BAs (boron monoarsenide) [Fmm2] by rev-vdW-DF2 → calculated density 3.736 g/cm3, mean nearest-neighbour distance 1.957 angstrom, a 3.396 angstrom, c 5.865 angstrom, average of the 3 shortest interatomic distances from the As site 1.958 angstrom [observed: BAs (F-43m): density = 5.22 g/cm³]
alpha-quartz SiO2 [P3121], +2% biaxial strain in the (0001) plane, other dimensions held by DFT-LDA → electron effective mass 0.63 m_e [observed: SiO2 (amorphous): electron mass = 0.5 m_e (film, tunnelling effective mass, thermally grown thin oxide, Fowler-Nordheim tunnelling)]